Calculated properties

crystal	symmetry	method	⟨ε2^inter⟩ (λ = 800–2500 nm)	mean absorption cross section per unit volume of a small sphere in water at wavelengths from 700 to 1350 nm [μm² per μm³]	mean absorption cross section per unit volume of a small sphere in water at wavelengths from 400 to 700 nm [μm² per μm³]
WFe	Pm3̄m, cubic	r²SCAN	59.9	4.2	10.8
Sc₄GeS₂	Pnma, orthorhombic	r²SCAN	30.6	8.4	20.1